{"compound": "cubic Bi2O3", "space_group": "#227", "method": "r2SCAN+D3(BJ)", "unit-cell volume [Å³]": 1399, "number of formula units Z": 16}
{"compound": "InGa2N2As", "space_group": "Imm2", "method": "r2SCAN", "unit cell volume (12 atoms) [Å³]": 191.6}
{"compound": "La3Zr5Ta2", "space_group": "Pm", "method": "r2SCAN", "cell volume [Å³]": 2150, "number of formula units Z": 8}
{"compound": "C7H5Bi", "space_group": "Pc", "method": "rVV10", "unit-cell volume [Å³]": 312.4, "number of formula units Z": 2, "volume per atom [Å³]": 12.02}